DFT results

compound & symmetry & method & result \\
\hline
C$_{15}$H$_{17}$ClCuN$_{2}$O$_{2}$ & P$\bar{1}$ & r²SCAN+rVV10 & hole mass (along [10−1]) 18 m_e; hole mass (at 28° from [101]) 19 m_e \\
LiBiZnO$_{4}$ & Imma & DFT (r2SCAN) & hole mass (along a) 0.74 m_e; hole mass (along c) 14 m_e; hole mass (along b) 20 m_e \\
ordered SrI$_{0.5}$Br$_{1.5}$ & R$\bar{3}$m & r²SCAN+rVV10 & hole mass (in the ab plane) 1.8 m_e; hole mass (along c) 0.71 m_e \\
sulfuric acid & C2/c & r²SCAN+rVV10 & hole mass (at 6° from the normal to the bc plane) 2.2 m_e; hole mass (along b) 7.2 m_e; hole mass (at 6° from c) 16 m_e \\
BaCaGaF$_{7}$ & P2/c & DFT (r2SCAN) & hole mass (along a) 21 m_e; hole mass (along b) 31 m_e \\
CsRuIO$_{6}$ & P312 & DFT (r2SCAN) & hole mass (in the ab plane) 1.1 m_e \\
LiFe(AsO4)(CO3) & P1 & r²SCAN+U & hole mass (along b) 13 m_e; hole mass (at 5° from a) 30 m_e \\
Sr$_{2}$YAg$_{5}$S$_{6}$ & C2/m & DFT (r2SCAN) & hole mass (along b) 0.79 m_e; hole mass (at 11° from [10−1]) 1.0 m_e; hole mass (along [101]) 2.7 m_e \\
Rb$_{2}$BrF$_{7}$ & C2/c & DFT (r2SCAN) & hole mass (along b) 21 m_e \\
CsICl$_{4}$ & C2/c & r²SCAN+rVV10 & hole mass (at 2° from the normal to the ab plane) 2.1 m_e; hole mass (along b) 8.0 m_e; hole mass (at 2° from a) 9.1 m_e \\
ScInVCl6 & P-31c & r²SCAN+U+rVV10 & hole mass (in the ab plane) 12 m_e; hole mass (along c) 40 m_e \\
chlorate of potash & Pnma & DFT (r2SCAN) & hole mass (along b) 7.8 m_e; hole mass (along c) 9.3 m_e; hole mass (along a) 35 m_e \\